Calculated properties

crystal; space group; method; remark; result
AgMg2AlS4; No. 31; r²SCAN+rVV10; -; magnetic moment 0.00 μB per formula unit
Lu2Mn2O3Se2; No. 139; DFT (PBEsol); not the ground state; net moment 7.26 μB/formula unit
HfGa2; Imma; DFT (r2SCAN); -; magnetic moment 0.00 μB per formula unit
FeNi2Zn; P4/mmm; DFT (r2SCAN); -; total magnetic moment 4.1 μB/formula unit
FeNiCu2; No. 99; DFT (PBEsol); -; magnetic moment per formula unit 2.98 μB
Y2CrSn8; No. 123; DFT (PBE); -; total spin moment 0.00 μB/formula unit
TbRu2B2; No. 139; DFT (r2SCAN); another spin order may be lower; net moment 6.17 μB per formula unit
La2CrCo3P4; No. 115; rMGGAC; "doubtful; another spin order may be lower"; magnetic moment 2.59 μB per formula unit
Cs3La3HgCd2Se9; No. 63; r²SCAN+rVV10; -; magnetic moment per formula unit 0.00 μB
VSn2S6; C2/m; rVV10; another spin order may be lower; net moment per formula unit 1.02 μB
YFeZnGe2; No. 156; DFT (r2SCAN); -; net magnetic moment 0.00 μB/formula unit
CaLaGa; No. 63; DFT (r2SCAN); -; magnetic moment 0.11 μB per formula unit
CoCu2Al2; No. 160; DFT (PBEsol); another spin order may be lower; net magnetic moment 0.89 μB per formula unit
Al2SnTe4; No. 15; r²SCAN+rVV10; -; total magnetic moment 0.00 μB per formula unit
Fe7Al2; No. 164; WC; -; total spin moment per formula unit 13.65 μB
VAlB3; No. 63; DFT (r2SCAN); -; net moment 0.00 μB/formula unit